Computed values

Ni7B3 [P63mc], interstitial Be
functional: r²SCAN
remark: with one B atom pushed out of its site
partial atomic volume of a single added Be atom: 9.0 Å3